Within r2SCAN, Ta4GeB3 (P6_3/mmc) is found to have a cell volume of 213.8 Å³ and a number of formula units Z of 2.

Within HSE12s, LaAg2Ga2 (I4/mmm) is found to have a volume of the conventional unit cell (Z = 2) of 214.7 Å³.

kesterite Cu2ZnSiS4 (I-4) was studied in r²SCANh, where its volume of the unit cell equals 287.2 Å³ and its number of formula units Z equals 2.

Within optB86b-vdW, YAl16Sb15O48 (R3) is found to have a unit cell volume (hexagonal axes) of 3336 Å³, a number of formula units Z of 3 and a volume per atom of 13.90 Å³.

Within r2SCAN, SrGa2O4 (Pnma) is found to have a unit-cell volume (Z = 4) of 309.7 Å³.

CoNb2O6 (C2/m) was studied in PET-OMat-S (machine-learned potential), where its unit cell volume equals 231.2 Å³, its number of formula units Z equals 2 and its volume per atom equals 12.85 Å³.

ordered ZnS0.4Te0.6 (I-4m2) was studied in r²SCAN+rVV10, where its unit cell volume equals 486.8 Å³ and its number of atoms in the cell equals 20.

CrB-type CaSi (Cmcm) was studied in r2SCAN, where its volume of the unit cell (8 atoms) equals 189.2 Å³.

TiSiC2 (P6_3mc) was studied in LDA, where its unit-cell volume equals 91.00 Å³, its number of atoms in the cell equals 8 and its volume per atom equals 11.37 Å³.

Within r2SCAN, LiSiNO (R3m) is found to have a volume of the unit cell (hexagonal axes) of 113.4 Å³ and a number of formula units Z of 3.

Hg3Se2Br2 (C2/m) was studied in PBEsol, where its volume of the conventional unit cell equals 1616 Å³ and its number of atoms in the cell equals 56.

Within r2SCAN, Ca3Ga11 (Immm) is found to have a volume of the conventional unit cell of 549.9 Å³, a number of atoms in the cell of 28 and a volume per atom of 19.64 Å³.

Within r2SCAN, Fe2Sc2S5 (Cmc2_1) is found to have a unit cell volume (36 atoms) of 615.6 Å³.

Within r2SCAN, Ag (Fm-3m) is found to have a cell volume V of 69.20 Å³, a number of atoms in the cell of 4 and a volume per atom of 17.30 Å³.

Heusler ScPd2Ga was studied in PBEsol, where its cell volume (Z = 4) equals 249.7 Å³ and its volume per atom equals 15.61 Å³.

Within PBEsol, Al3P2Sb (P3m1) is found to have a unit-cell volume of 138.9 Å³ and a number of atoms in the cell of 6.

Ba2MgAs2 (Cmc21) was studied in MACE-MPA-0 (machine-learned potential), where its volume of the conventional unit cell (Z = 4) equals 665.8 Å³.

Ti2N2O (Cmc21) was studied in PBEsol, where its unit-cell volume (20 atoms) equals 324.7 Å³.

Within r2SCAN, Pd3CuAg2 (P-3m1) is found to have a volume of the conventional unit cell (6 atoms) of 90.66 Å³ and a volume per atom of 15.11 Å³.

HfTi3O8 (C2/m) was studied in GFN1-xTB (tight binding), where its conventional cell volume equals 232.7 Å³ and its number of formula units Z equals 2.

Within MACE-MPA-0 (machine-learned potential), TaNiGa (P-6m2) is found to have a unit-cell volume (3 atoms) of 42.93 Å³.

CsMg3ZnPAs2 (Pmm2) was studied in HSE06, where its volume of the unit cell equals 203.6 Å³ and its number of atoms in the cell equals 8.

YAu2Zn4 (Cmmm) was studied in r2SCAN, where its cell volume V equals 249.1 Å³, its number of formula units Z equals 2 and its volume per atom equals 17.79 Å³.

Within CHGNet 0.3.0 (machine-learned potential), Fe3TeO6 (R-3) (remark: not the ground state; doubtful: it relaxed to a cell whose proportions differ from the given one's by over 8%) is found to have a volume of the conventional unit cell (hexagonal axes) of 727.4 Å³, a number of atoms in the cell of 60 and a volume per atom of 12.12 Å³.